First-principles data

## PbNi2V2O8 [I41cd], (101) surface
r2SCAN+U results
remark: may be polar
E_surf: 0.90 J/m²

## CuGaSSe [I212121]
r2SCAN results
min. optical phonon freq. at Γ (imag. as negative): 67.66 cm^-1
mean phonon thermal conductivity κph at a temperature of 300 K: 7.131 W/m·K
average lattice thermal conductivity of the isotopically pure crystal at 300 K: 7.193 W/m·K

## BiAlO3, thin (001)-oriented layer, film thickness ~10 Å, plane indexed on the ordered lattice
mBEEF results
computed minimum direct band gap: 2.301 eV

## CsY(BH4)4 [I41/a]
r2SCAN results
energy above hull (E_hull): 0.0 meV/atom
crystal binding energy relative to isolated atoms: 3.42 eV/atom
crystal density: 1.75 g cm⁻³